Computed values

formula & space group & case & method & result \\
\hline
AuCu₄Sn₃ & No. 25 & - & LDA & D(E) averaged from about 0.4 eV below to about 0.4 eV above EF 0.374 states/eV per atom \\
Ca2Rh3Al & R-3m & neutral Al vacancy, 24-atom cell & rev-vdW-DF2 & D(E) averaged from about 0.4 eV below to about 0.4 eV above EF 0.756 states/eV per atom \\
Zr₂Ir₄SnSi & No. 38 & 1:1 superlattice & vdW-DF-cx & D(E) averaged from about 0.4 eV below to about 0.4 eV above EF 0.561 states/eV per atom \\
Ga5AlN4As2 & P3m1 & on the lattice of Ga5AlN4P2 & r2SCAN & D(E) averaged from about 0.4 eV below to about 0.4 eV above EF 0.086 states/eV per atom \\
Ca₂NiZn₇ & No. 115 & neutral missing Ca atom, periodic cell with 30 atoms & HSE06 & D(E) averaged from about 0.4 eV below to about 0.4 eV above EF 0.359 states/eV per atom \\
Y₂Ir₅P₂ & No. 123 & - & r2SCAN & D(E) averaged from about 0.4 eV below to about 0.4 eV above EF 0.331 states/eV per atom \\
Sc₆Ir₅ & No. 71 & - & BEEF-vdW & D(E) averaged from about 0.4 eV below to about 0.4 eV above EF 0.438 states/eV per atom \\
PtPdTe3S & Cm & - & HSE06+D3(BJ) & D(E) averaged from about 0.4 eV below to about 0.4 eV above EF 0.351 states/eV per atom \\
PbGe₂ & No. 8 & - & r2SCAN & D(E) averaged from about 0.4 eV below to about 0.4 eV above EF 0.104 states/eV per atom \\
WPt2Ni & P4/mmm & - & r2SCAN & D(E) averaged from about 0.4 eV below to about 0.4 eV above EF 0.961 states/eV per atom; near-EF spin polarization 26.46 %; frequency of the highest optical mode at Γ in the computed cell 205.0 1/cm; largest atomic spin magnetic moment 0.987 μB \\
Sr3Cu2Zn2As4 & P-3m1 & Ni substituting for Cu, 1 in 6 & HSE12 & D(E) averaged from about 0.4 eV below to about 0.4 eV above EF 0.073 states/eV per atom \\
MnFeCo₂ & No. 123 & Ni incorporated on the Fe sublattice, 25% Ni substitution & HSE06 & D(E) averaged from about 0.4 eV below to about 0.4 eV above EF 0.260 states/eV per atom; near-EF spin polarization -20.82 %; cell spin magnetic moment 38.43 μB; largest atomic spin magnetic moment 3.748 μB \\